First-principles data

Compound	Symmetry	System	Theory	Electronic heat capacity coefficient γ [mJ/(mol K²)]
V3Co6ZnGa2	Immm	-	PBEsol+DMFT	84.97
HfFeRhAl	F-43m	(110) face, 4.3 Å thick	PBEsol+DMFT	18.344